compound, symmetry, system, method, result
zinc-blende magnesium selenide, -, -, DD-r2SCANH with spin-orbit coupling, E_g^dir − E_g (DD-r2SCANH) 0.00 eV
trigonal indium aluminum nitride InAl₂N₃, P3m1, +3% biaxial strain in the (0001) plane, DFT (PBEsol), bulk modulus B 144 GPa